Crystal, Space group, System, Method, Remark, Result, expt.
orthorhombic Ga3 La1 O7 Sr1, Cmm2, H at an interstitial site, HSE06, -, (+/-) CTL above the VBM 3.87 eV; (+/-) CTL below the CBM 1.17 eV, -
Zn2SeS, P3m1, "Al on Zn's site, site 1b at 1/3 2/3 0.48", HSE06, -, (+/0) CTL above the VBM 2.63 eV; (+/0) CTL below the CBM 0.03 eV, -
rhombohedral F3 In1, R-3c, F vacancy defect, HSE06, -, (+/-) CTL above the VBM 5.45 eV; (+/-) CTL below the CBM 1.01 eV, -
CdGeN2, I-42d, N on Ge's site, r²SCAN with HSE06 band edges, -, (+/0) CTL above the VBM 1.73 eV; (+/0) CTL below the CBM 0.29 eV, -
wurtzite GaN, P63mc, N vacancy defect complexed with Mg substituting for Ga, r2SCAN, -, (2+/0) CTL above the VBM 0.22 eV, -
zinc-blende SiGe, -, "Ge vacancy defect complexed with As substituting for Si, an ordered alloy", HSE06, As_Si–v_Ge(0) can rearrange into a lower defect; As_Si–v_Ge(-1) can rearrange into a lower defect, (0/-) CTL above the VBM 0.39 eV; (0/-) CTL below the CBM 0.70 eV, -
wurtzite ZnO, P63mc, N on O's site next to Na on Zn's site, HSE06, N_O–Na_Zn(+4) may not be converged, (4+/2+) CTL above the VBM 0.61 eV; (4+/2+) CTL below the CBM 1.92 eV, -
6H-SiC, P63mc, "Al on Si's site, site 2a at 0 0 0", HSE06, further charges may be stable, (0/-) CTL above the VBM 0.43 eV; (0/-) CTL below the CBM 2.49 eV, "SiC (6H, P63mc): defect level above the valence band 190 meV, or 0.19 eV (for Al, acceptor, DLTS), defect level above the valence band 0.249 eV (for Al, acceptor)"
BiBO3, P21/c, B vacancy, r²SCAN with HSE06 band edges, -, (2+/+) CTL above the VBM 0.71 eV; (2+/+) CTL below the CBM 3.72 eV; (+/-) CTL above the VBM 1.26 eV; (+/-) CTL below the CBM 3.17 eV; (-/3-) CTL above the VBM 1.42 eV; (-/3-) CTL below the CBM 3.01 eV, -
SrSc2S4, Pnma, interstitial H, r²SCAN with HSE06 band edges, -, (+/-) CTL above the VBM 1.88 eV; (+/-) CTL below the CBM 0.45 eV, -
monoclinic S1 Se1 Si1, P21/c, F substituting for Se, HSE06, -, (+/0) CTL above the VBM 1.68 eV; (+/0) CTL below the CBM 2.01 eV; (0/-) CTL above the VBM 2.26 eV; (0/-) CTL below the CBM 1.44 eV, -
CuGaTeSe, Cc, F on Te's site, HSE06, -, (+/-) CTL above the VBM 0.79 eV; (+/-) CTL below the CBM 0.57 eV, -
monoclinic ZrO2, P21/c, Co substituting for Zr, r²SCAN with HSE06 band edges, -, (3+/2+) CTL above the VBM 0.30 eV; (3+/2+) CTL below the CBM 4.91 eV; (2+/+) CTL above the VBM 0.88 eV; (2+/+) CTL below the CBM 4.32 eV; (+/0) CTL above the VBM 0.95 eV; (+/0) CTL below the CBM 4.26 eV, -
orthorhombic C1 Ca4 N4, Pnma, "N vacancy defect, site 4c at 0.5 0.25 0.62", DD-RSH-CAM, further charges may be stable, (3+/2+) CTL above the VBM 0.12 eV; (3+/2+) CTL below the CBM 3.30 eV; (2+/+) CTL above the VBM 1.49 eV; (2+/+) CTL below the CBM 1.93 eV, -
monoclinic Pr2(HPO3)3·H2O, P21/c, "N substituting for O, site 4e at 0.34 0.12 0.8", r²SCAN with HSE06 band edges, 4f levels left out, (+/0) CTL above the VBM 2.20 eV; (+/0) CTL below the CBM 5.23 eV; (0/-) CTL above the VBM 3.32 eV; (0/-) CTL below the CBM 4.10 eV, -
tetragonal Cu1 Ga1 S4 Zn2, I-42m, N substituting for S, r²SCAN with HSE06 band edges, further charges may be stable, (0/-) CTL above the VBM 0.66 eV; (0/-) CTL below the CBM 1.97 eV, -
monoclinic La1 O8 Rb1 W2, C2/m, "W vacancy defect, site 4i at 0.3 0 0.07", DD-RSH-CAM, -, (3-/6-) CTL above the VBM 5.33 eV; (3-/6-) CTL below the CBM 1.37 eV, -
monoclinic C7H7LiO4, P21/c, "Cl substituting for O, site 4e at 0.07 0.14 0.79", r²SCAN+rVV10 with HSE06 band edges, further charges may be stable, (+/0) CTL above the VBM 3.36 eV; (+/0) CTL below the CBM 0.90 eV, -
tetragonal Ag1 As1 Mg1 O4, I-4, Mg-on-As antisite defect, r²SCAN with HSE06 band edges, further charges may be stable, (0/-) CTL above the VBM 1.77 eV; (0/-) CTL below the CBM 1.74 eV; (-/2-) CTL above the VBM 2.98 eV; (-/2-) CTL below the CBM 0.54 eV, -
zinc-blende ZnTe, -, F substituting for Te, r²SCAN+rVV10 with HSE06 band edges, -, (+/-) CTL above the VBM 1.25 eV; (+/-) CTL below the CBM 1.07 eV, -
SrP2, P21/c, "Ge on P's site, site 4e at 0.43 0.6 0.28", r²SCAN with HSE06 band edges, -, (+/0) CTL above the VBM 0.29 eV; (+/0) CTL below the CBM 1.16 eV; (0/-) CTL above the VBM 0.75 eV; (0/-) CTL below the CBM 0.70 eV, -
monoclinic HfO2, P21/c, Ta on Hf's site next to interstitial N, HSE06, Ta_Hf–N_i can rearrange into a lower defect, (4+/3+) CTL above the VBM 1.16 eV; (4+/3+) CTL below the CBM 4.53 eV; (3+/2+) CTL above the VBM 1.80 eV; (3+/2+) CTL below the CBM 3.89 eV; (2+/0) CTL above the VBM 2.18 eV; (2+/0) CTL below the CBM 3.51 eV, -
beta-K2CO3, -, "Na substituting for K, site 4a at 0 0 0", r²SCAN with HSE06 band edges, -, (+/0) CTL above the VBM 1.14 eV; (+/0) CTL below the CBM 4.66 eV, -
2H-WSe2, P63/mmc, interstitial W, HSE06, -, (-/2-) CTL above the VBM 1.34 eV; (-/2-) CTL below the CBM 0.18 eV, -
2H-AlN, -, N vacancy defect complexed with S substituting for N, PBE0, S_N–v_N(+4) may not be converged, (4+/3+) CTL above the VBM 0.79 eV, -
tetragonal Ag2 Hg1 S4 Si1, I-42m, P substituting for Si, r²SCAN with HSE06 band edges, -, (+/0) CTL above the VBM 1.51 eV; (+/0) CTL below the CBM 0.02 eV, -
CaAl2SiO6, Cc, "N on O's site, site 4a at 0.4 0.09 0.63", r²SCAN with HSE06 band edges, further charges may be stable, (2+/+) CTL above the VBM 0.91 eV; (2+/+) CTL below the CBM 5.73 eV; (+/0) CTL above the VBM 1.79 eV; (+/0) CTL below the CBM 4.85 eV; (0/-) CTL above the VBM 2.21 eV; (0/-) CTL below the CBM 4.44 eV, -
tetragonal Ag2 Si1 Te4 Zn1, I-4, Li substituting for Zn, r²SCAN+rVV10 with HSE06 band edges, -, (0/-) CTL above the VBM 0.04 eV; (0/-) CTL below the CBM 1.51 eV, -
amorphous ZnSnO3, -, "C on O's site, mean over sites", r2SCAN, the same calculation in HSE06 failed its lab check; a learned potential made the glass, (0/-) CTL above the VBM 2.09 eV; (-/2-) CTL above the VBM 1.72 eV; (2+/0) CTL above the VBM 1.92 eV; (0/2-) CTL above the VBM 1.91 eV, -
tetragonal Ag1 Cu2 P1 S4, I-42m, Cu-on-Ag antisite defect, HSE06, -, (0/2-) CTL above the VBM 2.47 eV; (0/2-) CTL below the CBM 0.06 eV, -
cubic Al1 F6 Y1, Fm-3m, H at an interstitial site, DD-RSH-CAM, -, (+/-) CTL above the VBM 9.99 eV; (+/-) CTL below the CBM 4.48 eV, -
tetragonal O4 Sn1 Ti1, I41md, Al substituting for Sn, HSE06, -, (+/0) CTL above the VBM 0.45 eV; (+/0) CTL below the CBM 2.98 eV; (0/-) CTL above the VBM 0.57 eV; (0/-) CTL below the CBM 2.87 eV, -